Computed values

Formula; Space group; System; Method; Remark; Result
ZnSnO3; R-3c; mobile electrons; HSE06 with spin–orbit coupling; -; "(S²σ/τ)_max at T = 300 K 2.0 ×10¹⁰ W/(m K² s); (S²σ/τ)_max at T = 600 K 5.5 ×10¹⁰ W/(m K² s); (S²σ/τ)_max at T = 900 K 9.9 ×10¹⁰ W/(m K² s)"
Y4Te3S4; C2/m; electrons; r²SCAN with spin–orbit coupling; -; "(S²σ/τ)_max at T = 300 K 40 ×10¹⁰ W/(m K² s); (S²σ/τ)_max at T = 600 K 67 ×10¹⁰ W/(m K² s); (S²σ/τ)_max at T = 900 K 80 ×10¹⁰ W/(m K² s)"
K2ZrO3; Pnma; mobile electrons; HSE06 with spin–orbit coupling; -; "(S²σ/τ)_max at T = 300 K 3.0 ×10¹⁰ W/(m K² s); (S²σ/τ)_max at T = 600 K 8.7 ×10¹⁰ W/(m K² s); (S²σ/τ)_max at T = 900 K 16 ×10¹⁰ W/(m K² s)"
PdSe; P4_2/m; mobile electrons; HSE06 with spin–orbit coupling; -; "peak relaxation-time-normalized power factor at 600 K with S at least 100 μV K⁻¹ in absolute value 6.9 ×10¹⁰ W/(m K² s); peak relaxation-time-normalized power factor at 900 K with S at least 100 μV K⁻¹ in absolute value 13 ×10¹⁰ W/(m K² s)"
Y3In3TiS8; R-3m; electrons; HSE06 with spin–orbit coupling; -; "(S²σ/τ)_max at T = 300 K 4.2 ×10¹⁰ W/(m K² s); (S²σ/τ)_max at T = 600 K 12 ×10¹⁰ W/(m K² s); (S²σ/τ)_max at T = 900 K 21 ×10¹⁰ W/(m K² s)"
MgHg3S4; P-43m; electrons; r²SCAN with spin–orbit coupling; The undoped crystal's own electrons and holes change the coefficient by 10 μV/K or more up to 10¹⁸ per cm³ at 900 K, and the second set's often at heavier doping and lower temperature too. Those values hang on the gap, and on giving electrons and holes the same relaxation time. r2SCAN usually makes a gap too narrow. HSE06 gives these bands a gap of 1.36 eV; "(S²σ/τ)_max at T = 300 K 1.3 ×10¹⁰ W/(m K² s); (S²σ/τ)_max at T = 600 K 3.5 ×10¹⁰ W/(m K² s); (S²σ/τ)_max at T = 900 K 6.5 ×10¹⁰ W/(m K² s)"
Ca5Ge3O11; P-1; mobile electrons; HSE06 with spin–orbit coupling; -; "(S²σ/τ)_max at T = 300 K 2.8 ×10¹⁰ W/(m K² s); (S²σ/τ)_max at T = 600 K 7.6 ×10¹⁰ W/(m K² s); (S²σ/τ)_max at T = 900 K 13 ×10¹⁰ W/(m K² s)"
Tl2TeBr6; P4/mnc; mobile electrons; HSE06 with spin–orbit coupling; -; peak relaxation-time-normalized power factor at 300 K with S at least 100 μV K⁻¹ in absolute value 6.6 ×10¹⁰ W/(m K² s)
Sr3Al3N5; P-1; free holes; r²SCAN with spin–orbit coupling; -; "(S²σ/τ)_max at T = 300 K 11 ×10¹⁰ W/(m K² s); (S²σ/τ)_max at T = 600 K 13 ×10¹⁰ W/(m K² s); (S²σ/τ)_max at T = 900 K 14 ×10¹⁰ W/(m K² s)"
Tl3TaS4; I-43m; free holes; HSE06 with spin–orbit coupling; -; "(S²σ/τ)_max at T = 300 K 27 ×10¹⁰ W/(m K² s); (S²σ/τ)_max at T = 600 K 42 ×10¹⁰ W/(m K² s); (S²σ/τ)_max at T = 900 K 48 ×10¹⁰ W/(m K² s)"
BaCa2Bi2; P-3m1; free holes; r²SCAN with spin–orbit coupling; The undoped crystal's own electrons and holes change the coefficient by 10 μV/K or more up to 10¹⁸ per cm³ at 900 K, and the second set's often at heavier doping and lower temperature too. Those values hang on the gap, and on giving electrons and holes the same relaxation time. r2SCAN usually makes a gap too narrow. HSE06 gives these bands a gap of 1.18 eV; "(S²σ/τ)_max at T = 300 K 8.1 ×10¹⁰ W/(m K² s); (S²σ/τ)_max at T = 600 K 21 ×10¹⁰ W/(m K² s); (S²σ/τ)_max at T = 900 K 29 ×10¹⁰ W/(m K² s)"
wurtzite-stannite Cu2CdGeS4; Pmn21; holes; HSE06 with spin–orbit coupling; -; "(S²σ/τ)_max at T = 300 K 10 ×10¹⁰ W/(m K² s); (S²σ/τ)_max at T = 600 K 30 ×10¹⁰ W/(m K² s); (S²σ/τ)_max at T = 900 K 48 ×10¹⁰ W/(m K² s)"
orthorhombic perovskite LaYO3; -; mobile electrons; r²SCAN with spin–orbit coupling; -; "(S²σ/τ)_max at T = 300 K 8.0 ×10¹⁰ W/(m K² s); (S²σ/τ)_max at T = 600 K 16 ×10¹⁰ W/(m K² s); (S²σ/τ)_max at T = 900 K 16 ×10¹⁰ W/(m K² s)"
6H-CdI2; P-3m1; free holes; r²SCAN with spin–orbit coupling; -; "(S²σ/τ)_max at T = 600 K 28 ×10¹⁰ W/(m K² s); (S²σ/τ)_max at T = 900 K 39 ×10¹⁰ W/(m K² s)"
Ba2Mg3F10; C2/m; mobile electrons; r²SCAN with spin–orbit coupling; -; "(S²σ/τ)_max at T = 300 K 3.0 ×10¹⁰ W/(m K² s); (S²σ/τ)_max at T = 600 K 8.1 ×10¹⁰ W/(m K² s); (S²σ/τ)_max at T = 900 K 14 ×10¹⁰ W/(m K² s)"
SrCaZnBi2; Cmc2_1; mobile electrons; HSE06 with spin–orbit coupling; -; "(S²σ/τ)_max at T = 300 K 2.6 ×10¹⁰ W/(m K² s); (S²σ/τ)_max at T = 600 K 9.0 ×10¹⁰ W/(m K² s); (S²σ/τ)_max at T = 900 K 17 ×10¹⁰ W/(m K² s)"
TlNdS2; R-3m; holes; HSE06; -; "(S²σ/τ)_max at T = 300 K 2.5 ×10¹⁰ W/(m K² s); (S²σ/τ)_max at T = 600 K 6.9 ×10¹⁰ W/(m K² s); (S²σ/τ)_max at T = 900 K 15 ×10¹⁰ W/(m K² s)"
Zn3Al2S6; R3; mobile electrons; r²SCAN with spin–orbit coupling; -; "(S²σ/τ)_max at T = 300 K 12 ×10¹⁰ W/(m K² s); (S²σ/τ)_max at T = 600 K 32 ×10¹⁰ W/(m K² s); (S²σ/τ)_max at T = 900 K 48 ×10¹⁰ W/(m K² s)"
PbPtF6; R-3m; electrons; HSE06 with spin–orbit coupling; -; "peak relaxation-time-normalized power factor at 300 K with S at least 100 μV K⁻¹ in absolute value 3.2 ×10¹⁰ W/(m K² s); peak relaxation-time-normalized power factor at 600 K with S at least 100 μV K⁻¹ in absolute value 11 ×10¹⁰ W/(m K² s)"
BaCaMgP2; Cmc2_1; free holes; r²SCAN with spin–orbit coupling; The undoped crystal's own electrons and holes change the coefficient by 10 μV/K or more up to 10¹⁸ per cm³ at 900 K, and the second set's often at heavier doping and lower temperature too. Those values hang on the gap, and on giving electrons and holes the same relaxation time. r2SCAN usually makes a gap too narrow. HSE06 gives these bands a gap of 1.38 eV; peak relaxation-time-normalized power factor at 300 K with S at least 100 μV K⁻¹ in absolute value 4.7 ×10¹⁰ W/(m K² s)
ordered ZnSn0.5Si0.5N2; Pmn2_1; free holes; r²SCAN with spin–orbit coupling; -; "(S²σ/τ)_max at T = 300 K 14 ×10¹⁰ W/(m K² s); (S²σ/τ)_max at T = 600 K 33 ×10¹⁰ W/(m K² s); (S²σ/τ)_max at T = 900 K 48 ×10¹⁰ W/(m K² s)"
3R-MoTe2; -; mobile electrons; HSE06 with spin–orbit coupling; -; "(S²σ/τ)_max at T = 300 K 27 ×10¹⁰ W/(m K² s); (S²σ/τ)_max at T = 600 K 63 ×10¹⁰ W/(m K² s); (S²σ/τ)_max at T = 900 K 89 ×10¹⁰ W/(m K² s)"
Cs3SiF7; P4/mbm; holes; HSE06 with spin–orbit coupling; -; "(S²σ/τ)_max at T = 300 K 38 ×10¹⁰ W/(m K² s); (S²σ/τ)_max at T = 600 K 50 ×10¹⁰ W/(m K² s); (S²σ/τ)_max at T = 900 K 53 ×10¹⁰ W/(m K² s)"
CaPb2UO6; P21/c; electrons; r²SCAN with spin–orbit coupling; "The undoped crystal's own electrons and holes change the coefficient by 10 μV/K or more up to 10¹⁸ per cm³ at 900 K, and the second set's often at heavier doping and lower temperature too. Those values hang on the gap, and on giving electrons and holes the same relaxation time. r2SCAN usually makes a gap too narrow. HSE06 gives these bands a gap of 3.03 eV; The electrons are so heavy that they may hop rather than move in bands, which the calculation assumes"; "(S²σ/τ)_max at T = 300 K 3.4 ×10¹⁰ W/(m K² s); (S²σ/τ)_max at T = 600 K 2.6 ×10¹⁰ W/(m K² s); (S²σ/τ)_max at T = 900 K 2.0 ×10¹⁰ W/(m K² s)"
La2ZrS5; Pnma; free holes; HSE06 with spin–orbit coupling; -; "peak relaxation-time-normalized power factor at 300 K with S at least 100 μV K⁻¹ in absolute value 3.1 ×10¹⁰ W/(m K² s); peak relaxation-time-normalized power factor at 600 K with S at least 100 μV K⁻¹ in absolute value 12 ×10¹⁰ W/(m K² s)"
AgBiW2O8; C2/m; mobile electrons; HSE06 with spin–orbit coupling; -; "(S²σ/τ)_max at T = 300 K 6.3 ×10¹⁰ W/(m K² s); (S²σ/τ)_max at T = 600 K 15 ×10¹⁰ W/(m K² s); (S²σ/τ)_max at T = 900 K 20 ×10¹⁰ W/(m K² s)"
AgAu3S2; R-3m; mobile electrons; HSE06 with spin–orbit coupling; -; "peak relaxation-time-normalized power factor at 300 K with S at least 100 μV K⁻¹ in absolute value 2.8 ×10¹⁰ W/(m K² s); peak relaxation-time-normalized power factor at 600 K with S at least 100 μV K⁻¹ in absolute value 42 ×10¹⁰ W/(m K² s)"
TeSe2; R-3m; electrons; r²SCAN with spin–orbit coupling; The undoped crystal's own electrons and holes change the coefficient by 10 μV/K or more up to 10¹⁸ per cm³ at 300 K, up to 10¹⁹ at 600 K and up to 10²⁰ at 900 K, and the second set's often at heavier doping and lower temperature too. Those values hang on the gap, and on giving electrons and holes the same relaxation time. r2SCAN usually makes a gap too narrow. HSE06 gives these bands a gap of 0.32 eV; "(S²σ/τ)_max at T = 300 K 5.1 ×10¹⁰ W/(m K² s); (S²σ/τ)_max at T = 600 K 14 ×10¹⁰ W/(m K² s); (S²σ/τ)_max at T = 900 K 23 ×10¹⁰ W/(m K² s)"
Mg2CdO3; Cc; free holes; HSE06 with spin–orbit coupling; -; "(S²σ/τ)_max at T = 300 K 12 ×10¹⁰ W/(m K² s); (S²σ/τ)_max at T = 600 K 18 ×10¹⁰ W/(m K² s); (S²σ/τ)_max at T = 900 K 21 ×10¹⁰ W/(m K² s)"
Sr2NH; R-3m; free holes; r²SCAN with spin–orbit coupling; The holes are so heavy that they may hop rather than move in bands, which the calculation assumes; "(S²σ/τ)_max at T = 300 K 18 ×10¹⁰ W/(m K² s); (S²σ/τ)_max at T = 600 K 22 ×10¹⁰ W/(m K² s); (S²σ/τ)_max at T = 900 K 24 ×10¹⁰ W/(m K² s)"
TlBS3; P2_1/c; mobile electrons; HSE06 with spin–orbit coupling; -; "(S²σ/τ)_max at T = 300 K 7.8 ×10¹⁰ W/(m K² s); (S²σ/τ)_max at T = 600 K 20 ×10¹⁰ W/(m K² s); (S²σ/τ)_max at T = 900 K 26 ×10¹⁰ W/(m K² s)"
beta-MgMoO4; C2/m; mobile electrons; HSE06 with spin–orbit coupling; -; "(S²σ/τ)_max at T = 300 K 6.4 ×10¹⁰ W/(m K² s); (S²σ/τ)_max at T = 600 K 9.8 ×10¹⁰ W/(m K² s); (S²σ/τ)_max at T = 900 K 11 ×10¹⁰ W/(m K² s)"